crystal	symmetry	system	theory	adsorption energy of whole H2 in r2SCAN [eV]
HfZrO4	P2/c	(010) surface	DFT-r2SCAN	-0.15